DFT results

BaPdTe (Cmcm); HSE06; unit cell volume: 351.6 Å³; number of formula units Z: 4; volume per atom: 29.30 Å³
Ti2CdSb3 (P-4m2); r²SCAN; unit cell volume: 129.7 Å³; number of formula units Z: 1
Y12PdBi6Se5 (C2/m); r²SCAN; unit cell volume: 1332 Å³; number of atoms in the cell: 48
Sr2HfSnO6 (P4/mmm); LDA; unit cell volume (Z = 1): 133.4 Å³; volume per atom: 13.34 Å³
Ni2In (Cmcm); GGA-PBEsol; unit cell volume (12 atoms): 160.0 Å³; volume per atom: 13.34 Å³
CuFe5O9 (P-1); r²SCAN+U; unit cell volume (Z = 2): 300.6 Å³
Zn3TeO6 (zinc orthotellurate) (R-3); r²SCAN; unit cell volume (hexagonal axes): 672.6 Å³; number of formula units Z: 6
ZrTiPd6 (P63/mmc); HISS; unit cell volume (16 atoms): 243.9 Å³; volume per atom: 15.24 Å³